{"formula": "MgScZr", "sg": "I4mm", "case": "(110) surface, 11.3 Å film", "xc": "r2SCAN", "average nearest-neighbour interatomic distance [Å]": 3.060, "slab thickness between the outermost nuclei [Å]": 9.201, "minimum nearest-neighbour distance [Å]": 2.984}
{"formula": "C40 tantalum disilicide (112̄0)", "sg": "P6₄22", "case": "7.9 Å film", "xc": "r2SCAN", "average nearest-neighbour interatomic distance [Å]": 2.537, "slab thickness between the outermost nuclei [Å]": 7.026, "minimum nearest-neighbour distance [Å]": 2.455}
{"formula": "ZrTaC", "case": "(110)-oriented film, about 9 Å thick (on the ordered crystal's own axes), with Ge for the outermost C", "xc": "PBEsol", "average nearest-neighbour interatomic distance [Å]": 2.222, "thickness between the outermost atoms [Å]": 9.044, "nearest-neighbor distance between a substituted site and the rest of the film [Å]": 2.587}
{"formula": "Bi2SbTe", "sg": "R-3m", "case": "(11-20) surface, 9.2 Å film", "xc": "PBEsol", "average nearest-neighbour interatomic distance [Å]": 2.976, "slab thickness between the outermost nuclei [Å]": 7.062, "minimum nearest-neighbour distance [Å]": 2.904}
{"formula": "γ-tellurium dioxide (1 0 0)", "case": "4.3 Å film", "xc": "HSE06", "average nearest-neighbour interatomic distance [Å]": 1.877, "slab thickness between the outermost nuclei [Å]": 2.683, "minimum nearest-neighbour distance [Å]": 1.874}
{"formula": "CdZn₂SeTe₂ (1 0 0)", "sg": "I4̄m2", "case": "10.7 Å film", "xc": "HSE06", "average nearest-neighbour interatomic distance [Å]": 2.578, "slab thickness between the outermost nuclei [Å]": 9.254, "minimum nearest-neighbour distance [Å]": 2.418}
{"formula": "Y₃ZnGa₂", "case": "(110)-oriented film, about 10 Å thick, with Al for the outermost Ga", "xc": "PBEsol", "average nearest-neighbour interatomic distance [Å]": 3.000, "thickness between the outermost atoms [Å]": 7.727, "nearest-neighbor distance between a substituted site and the rest of the film [Å]": 3.039}
{"formula": "YbPdAg₄", "sg": "F4̄3m", "case": "on the lattice of YbPdCu4", "xc": "r2SCAN", "average nearest-neighbour interatomic distance [Å]": 2.609, "average Ag-site bond length (6 nearest neighbors) [Å]": 2.471}
{"formula": "SrCuSe₂", "sg": "Cmcm", "case": "on the lattice of SrCuS2", "xc": "r2SCAN", "average nearest-neighbour interatomic distance [Å]": 2.438, "mean radius of the first coordination shell around the selenium site [Å]": 2.306}
{"formula": "Be₂CdSe₃ (0 1 0)", "sg": "Fdd2", "case": "5.8 Å film", "xc": "HSE06", "average nearest-neighbour interatomic distance [Å]": 2.231, "slab thickness between the outermost nuclei [Å]": 3.890, "minimum nearest-neighbour distance [Å]": 2.134}
{"formula": "Fe₅Sn", "sg": "Cmmm", "case": "on the lattice of Fe5Ge", "xc": "r2SCAN", "average nearest-neighbour interatomic distance [Å]": 2.456, "average Sn-site bond length (14 nearest neighbors) [Å]": 2.702}
{"formula": "ZrNi₂Ga", "case": "(110)-oriented film, about 8 Å thick, with In for the outermost Ga", "xc": "PBEsol", "average nearest-neighbour interatomic distance [Å]": 2.541, "thickness between the outermost atoms [Å]": 6.810, "nearest-neighbor distance between a substituted site and the rest of the film [Å]": 2.659}
{"formula": "MoNi2", "sg": "Immm", "case": "on the lattice of MoPt2", "xc": "r2SCAN", "average nearest-neighbour interatomic distance [Å]": 2.746, "average Ni-site bond length (12 nearest neighbors) [Å]": 2.776}
{"formula": "PuRu2Si2", "sg": "I4/mmm", "case": "(100) surface, 4.1 Å film", "xc": "PBEsol", "average nearest-neighbour interatomic distance [Å]": 2.476, "slab thickness between the outermost nuclei [Å]": 2.296, "minimum nearest-neighbour distance [Å]": 2.349}
{"formula": "Sc₂HfO₂", "sg": "Immm", "case": "on the lattice of Sc2HfN2", "xc": "r2SCAN", "average nearest-neighbour interatomic distance [Å]": 2.243, "average O-site bond length (6 nearest neighbors) [Å]": 2.250}
{"formula": "BaZnAl3", "sg": "I-4m2", "case": "(100) surface, 8.9 Å film", "xc": "r2SCAN", "average nearest-neighbour interatomic distance [Å]": 2.811, "slab thickness between the outermost nuclei [Å]": 7.205, "minimum nearest-neighbour distance [Å]": 2.588}